r²SCAN gives orthorhombic zinc beryllium sulfide (ZnBeS<sub>2</sub>) (No. 26) a volume of 16.9 Å³ per atom.